Within r2SCAN+rVV10, TaMoSe4 in Pm is found to have a cell volume (Z = 2) of 255.7 Å³ and a volume per atom of 21.31 Å³.
BiCdCl<sub>6</sub>In in P-31c, trigonal was studied in r2SCAN+rVV10, where its volume of the unit cell (18 atoms) equals 551.5 Å³.
Within mBEEF, AuGeLaY in Amm2, orthorhombic is found to have a cell volume V of 205.0 Å³, a number of formula units Z of 2 and a volume per atom of 25.63 Å³.
Tl2ErBr5 in C2/c was studied in r2SCAN+rVV10, where its volume of the conventional unit cell (32 atoms) equals 1058 Å³.
Within MACE-MPA-0 (machine-learned potential), PdPtTi in P4/nmm, tetragonal is found to have a volume of the unit cell of 94.51 Å³ and a number of formula units Z of 2.
Ga<sub>2</sub>Mg in I4/mmm, tetragonal was studied in OFR2, where its unit cell volume equals 106.8 Å³ and its number of formula units Z equals 2.
Within DFT (r2SCAN), BiNaO<sub>6</sub>Sc<sub>2</sub> in R3, rhombohedral is found to have a volume of the unit cell (hexagonal axes) of 382.1 Å³, a number of formula units Z of 3 and a volume per atom of 12.74 Å³.
C<sub>2</sub>LuNb in R-3m, rhombohedral was studied in PET-OMat-S (machine-learned potential), where its unit cell volume (hexagonal axes, Z = 3) equals 152.8 Å³.